Nb$_{2}$Cr$_{3}$Ga [#166] was studied in DFT (r2SCAN), where its plasma frequency equals 4.14 eV, its root-mean-square Fermi velocity equals 3.96 ×10⁵ m/s, its ρλ equals 11.8 ×10⁻¹⁶ Ω m², its minimum plasma energy ħω_p equals 3.93 eV, its ħω_p (max) equals 4.24 eV and its ρλ product along the best axis equals 11.0 ×10⁻¹⁶ Ω m².